Calculated properties

We ran r2SCAN+rVV10 on triclinic NaReH2Cl8 (P-1, no. 2) and found that its C24 is 2.2 GPa, its C25 is 0.1 GPa, its C26 is 2.5 GPa, its C34 is -1.3 GPa, its C35 is -1.6 GPa and its C36 is 0.5 GPa.
We ran r²SCAN on orthorhombic Tb2ReB6 (Pbam, no. 55) and found that its C11 is 470 GPa, its C12 is 66.6 GPa, its C13 is 111 GPa, its C22 is 468 GPa, its C23 is 106 GPa and its C33 is 415 GPa.
When triclinic C26H30Co2N16O6 (P-1, no. 2) is calculated with r2SCAN+rVV10, the C44 is 7.8 GPa, the C55 is 5.5 GPa, the C66 is 9.2 GPa, the C14 is -0.7 GPa, the C15 is -1.1 GPa and the C16 is -0.4 GPa.
When triclinic Bi6ScNb3O18 (P1, no. 1) is calculated with r²SCAN, the C45 is 0.8 GPa, the C46 is -1.6 GPa and the C56 is -1.8 GPa.
When Ba4CaMn2MoO12 (R3m) is calculated with r2SCAN+U and HSE06, the C11 is 175 GPa, the C12 is 65.8 GPa, the C13 is 58.6 GPa, the C33 is 192 GPa, the C44 is 8.7 GPa and the C14 is -4.8 GPa.
When tetragonal YIrPtSi2 (P4/nmm, no. 129) is calculated with r²SCAN, the C11 is 295 GPa, the C12 is 123 GPa, the C13 is 137 GPa, the C33 is 270 GPa, the C44 is 81.4 GPa and the C66 is 95.2 GPa.
We ran r²SCAN on monoclinic NiCu8Au2 (C2/m, no. 12) and found that its C46 is -0.8 GPa.
When orthorhombic LaRhAl2 (Cmcm, no. 63) is calculated with r²SCAN, the C44 is 45.0 GPa, the C55 is 72.1 GPa and the C66 is 23.9 GPa.
We ran r²SCAN on rhombohedral Mg2Ga3CrS8 (R-3m, no. 166) and found that its C11 is 143 GPa, its C12 is 59.4 GPa, its C13 is 48.3 GPa, its C33 is 155 GPa, its C44 is 30.1 GPa and its C14 is 17.5 GPa.
When orthorhombic Fe3Pt4Ga (Pmmm, no. 47) is calculated with r²SCAN, the C11 is 314 GPa, the C12 is 159 GPa, the C13 is 160 GPa, the C22 is 290 GPa, the C23 is 179 GPa and the C33 is 279 GPa.
When MgVO3 (Cmcm) is calculated with r2SCAN+U, the C11 is 233 GPa, the C12 is 79.4 GPa, the C13 is 35.9 GPa, the C22 is 193 GPa, the C23 is 85.8 GPa and the C33 is 248 GPa.
We ran r2SCAN+rVV10 on Y4SbSe2 (Cmcm) and found that its C44 is 15.7 GPa, its C55 is 37.7 GPa and its C66 is 61.7 GPa.